| compound | space group | functional | result |
|---|---|---|---|
| In4AlSb3As2 | Imm2, orthorhombic | r2SCAN | unit cell volume 624.8 Å³; number of atoms in the cell 20 |
| AgTiTe2 | Cm, monoclinic | PBEsol | unit cell volume (8 atoms) 197.0 Å³ |
| delafossite palladium cobalt oxide | - | HISS+SOC | cell volume (hexagonal axes) 120.8 Å³; number of formula units Z 3 |
| KCaAcBr6 | P-31c, trigonal | r2SCAN+rVV10 | volume of the unit cell (Z = 2) 684.7 Å³ |